Computed values

crystal	symmetry	system	method	remark	result
LaCo4Si4	I4/m	-	r2SCAN	-	computed band gap 0.0 eV
Rb2MnI2Cl4	I4/mmm	-	r2SCAN with spin–orbit coupling	-	spin magnetisation 0.13 T
trigonal Li2CoZnH6	#164	-	r2SCAN	-	volume 8 Å³ per atom
rhombohedral AlSiS	#166	-	r2SCAN+D4	-	volume 21 Å³ per atom
IrRh2Pt	R-3m	(11-20) surface, 4.1 Å film	r2SCAN	-	computed band gap 0.0 eV
trigonal BaTiTeO6	#163	at 300 K	r2SCAN	-	lattice thermal conductivity 4.8 W/(m K); isotopically pure lattice thermal conductivity 4.8 W/(m K); lattice thermal conductivity in 100 nm grains 3.6 W/(m K); lattice thermal diffusivity 2.4 mm²/s; isochoric heat capacity 2.04 MJ/(m³ K); heat capacity weighted anharmonic linewidth percent of frequency 1.7
α-AgCuPO4	-	-	r2SCAN	-	gap slope with pressure 7.9 meV/GPa; computed gap slope with log volume -0.49 eV; computed least direct gap slope with log volume -0.50 eV; log moment slope with log volume 0.07; hydrostatic bulk modulus 62.3 GPa
orthorhombic calcium diantimonide (CaSb2)	#63	-	r2SCAN+rVV10	-	colour CIELAB (L*) 78; colour CIELAB (a*) 6; colour CIELAB (b*) 7; colour CIELAB (C*) 9
a-La0.4O0.6	-	substitutional Sc impurity at the La site (Sc_La)	HSE06	this method failed its lab check; a learned potential made the glass	standard deviation over sites of the transition level above valence band (+1/0) 0.28 eV
triclinic MgGaAlTe3Se	#1	p-type conduction	r2SCAN with spin–orbit coupling	-	Seebeck coefficient at 900 K (doping 1e+18 per cm³) 720 μV/K; Seebeck coefficient at 900 K (doping 1e+19 per cm³) 522 μV/K; Seebeck coefficient at 900 K (doping 1e+20 per cm³) 328 μV/K; Seebeck coefficient at 900 K (doping 1e+21 per cm³) 152 μV/K
monoclinic CaBi2O4	#12	substitutional N impurity at the O site (N_O), site 4i at 0.18 0 0.32, in the growth that favours it most	r2SCAN with HSE06 band edges	-	formation energy with Fermi level at valence band top (charge +3) 0.24 eV; formation energy with Fermi level at valence band top (charge +2) 1.43 eV; formation energy with Fermi level at valence band top (charge 0) 3.59 eV; formation energy with Fermi level at valence band top (charge -1) 4.89 eV
hexagonal cesium carbonate (Cs2CO3)	#194	-	r2SCAN	-	electron effective mass 0.52 electron masses
orthorhombic VMnCoPt	#47	-	r2SCAN	-	shear modulus 94.0 GPa; Young's modulus 236 GPa; Poisson ratio 0.26; density 11.2 g/cm³; hydrostatic bulk modulus 161 GPa; universal anisotropy index 1.0
orthorhombic Nb5Ru6Pd	#71	-	r2SCAN	-	field gradient Vzz (Pd) 2.45 ×10²¹ V/m²; field gradient's asymmetry (Pd) 0.03; quadrupole coupling size (Pd) 39.2 MHz; highest NQR line (Pd) 11.7 MHz
RbGeICl2	Cm	-	G0W0 from r2SCAN, before the exciton	-	computed band gap by G0W0, before the exciton 2.02 eV
MgSTe (Te content 6.25%)–ZnCdS (Zn content 50%) heterointerface on GaAs(001)	-	-	HSE06 with spin–orbit coupling	-	electron barrier from the first layer into the second -0.943 eV; hole barrier from the first layer into the second -0.123 eV; computed first layer's gap 3.631 eV; computed second layer's gap 2.565 eV
orthorhombic CaBi2NbO8	#65	-	r2SCAN	-	plasma frequency 2.53 eV; rms Fermi velocity 4.76 ×10⁵ m/s; resistivity times mean free path 37.3 ×10⁻¹⁶ Ω m²; lowest plasma frequency 1.17 eV; highest plasma frequency 3.16 eV; resistivity times mean free path along best axis 23.5 ×10⁻¹⁶ Ω m²
trigonal CaIr2O6	#162	-	r2SCAN	-	quadrupole coupling size (O) 4.10 MHz; highest NQR line (O) 1.10 MHz
cubic ScCu4Cd	#216	-	LDA	-	formation energy -0.3 eV per atom
TaWV2Ge2	P4mm	-	mBEEF	-	volume 14 Å³ per atom
tetragonal HfZr4C5	#139	-	r2SCAN	-	states at the Fermi level 0.12 per eV per atom
cubic V6IrAs	#200	-	r2SCAN	-	states at Fermi level with spin-orbit coupling 0.99 per eV per atom
LaNiBi	P63/mmc	-	r2SCAN	-	density of states within about 0.2 eV of the Fermi level 0.406 states/eV per atom
amorphous Ga38In34Zn28 oxide	-	-	r2SCAN+rVV10	a learned potential made the glass	Cahill-Pohl minimum thermal conductivity at 300 K 0.92 W/(m K); Cahill-Pohl minimum thermal conductivity at high temperature 1.0 W/(m K); longitudinal speed of sound 4.95 km/s; transverse speed of sound 2.53 km/s